First-principles data

SCAN run on Cs2CuCl4 (cesium tetrachlorocuprate(II)) (space group #62) finished: Cu spin moment = 0.61 μ_B